Calculated properties

SiGe(110) (F-43m)/copper(I) bromide (110) (F-43m) junction | r²SCAN+rVV10 | work of separation W$_{sep}$ 1.15 J m-2 | minimum film–substrate interatomic distance 2.21 angstrom | interface dipole Δ -0.03 eV
tetragonal InPt$_5$P in P4/mmm | HSE06+SOC | 300 K thermoelectric power (TEP) without doping -1 μV K⁻¹ | 600 K thermoelectric power (TEP) without doping -2 μV K⁻¹ | 900 K thermoelectric power (TEP) without doping -3 μV K⁻¹
tetragonal Cu$_4$Pd$_4$Ni in I4/mmm | r2SCAN | ω$_p$ 4.49 eV | Fermi velocity v$_F$ (rms) 4.87 ×10⁵ m/s | product of electrical resistivity ρ and carrier mean free path λ 13.8 ×10⁻¹⁶ Ω m² | minimum plasma frequency 4.41 eV | Drude plasma energy (maximum over directions) 4.62 eV | ρλ product along the best axis 12.3 ×10⁻¹⁶ Ω m²
tetragonal ordered TiIn$_{0.8}$Al$_{0.2}$ (110) surface in P4/mmm | r2SCAN | surface formation energy 1.28 J m-2
orthorhombic BiSrAs in Cmcm | PET-OMat-S (machine-learned potential) | formation energy -0.67 eV per atom
orthorhombic Zn$_4$CuFe in Cmmm | r2SCAN | σ$_{abs}$/V for a small spherical nanoparticle in water at λ = 400–700 nm 13 μm²/μm³ | σ$_{abs}$/V for a small spherical nanoparticle in water at λ = 700–1350 nm 6.1 μm²/μm³
La5MgIn3 in P63/mcm | r2SCAN | d$_{NN}$(La–In) 3.25 angstrom | minimum La–La interatomic distance 3.47 angstrom | minimum Mg–Mg interatomic distance 3.47 angstrom
C5H7BrO2 in P212121 | r²SCAN+rVV10 | electron effective mass m* 8.60 m_0
monoclinic CrCuAs$_2$S$_6$ in C2 | r²SCAN+rVV10 (remark: the magnetic order is undecided) | magnetization M 0.00 μB/atom
Ba$_4$As$_2$O(001) (I4/mmm)/HZO(001) (P2$_1$) [ferroelectric hafnia (100)] junction | r²SCAN+rVV10 | ideal work of separation 1.00 J m-2 | shortest distance across the interface 2.64 angstrom | interface dipole Δ -1.57 eV
tetragonal CuPtRhTa in I-4m2 | r2SCAN | electric field gradient V$_{zz}$ at Ta -6.80 ×10²¹ V/m² | Ta-site field-gradient asymmetry parameter 0.00 | abs(C$_Q$) for Ta 521 MHz | highest nuclear quadrupole resonance frequency of tantalum 112 MHz | Rh-site field-gradient asymmetry parameter 0.00
hexagonal ZnTe in P6$_4$22, Te 3d5/2 XPS peak | HSE06 | binding energy with respect to the top of the valence band 569.35 eV
33R-SiC in R3m, at 600 K | r2SCAN | lattice thermal conductivity 130 W m-1 K-1 | lattice contribution to thermal conductivity in the isotopically pure limit 130 W m-1 K-1 | lattice thermal conductivity at a grain size of 100 nm 60 W m-1 K-1 | phonon thermal diffusivity 38 mm²/s | constant-volume heat capacity 3.33 MJ/(m³ K) | heat-capacity-weighted relative anharmonic linewidth (% of phonon frequency) 0.38
monoclinic Ni$_5$Co$_2$ in C2/c | r2SCAN | mass density 9.23 g/cc | E$_{coh}$ 4.66 eV per atom | density of states at the Fermi level 1.10 per eV per atom
tetragonal Ca$_2$SeF$_2$ in I4/mmm | PBEsol | lowest ω$_{opt}$(Γ) (< 0 if imaginary) 95.40 1/cm | ⟨ε$_∞$⟩ 4.477 | average lattice thermal conductivity at room temperature 5.327 W m-1 K-1 | 300 K lattice thermal conductivity (LTC) transverse to the c axis 6.301 W m-1 K-1 | κ$_L$ along the c axis at room temperature 3.380 W m-1 K-1 | mean κ$_{lat}$ of the monoisotopic crystal at room temperature 5.408 W m-1 K-1
monoclinic OsTe$_2$Br$_{12}$ in C2/m | r²SCAN+rVV10 | cell volume per atom 32.5 Å³/atom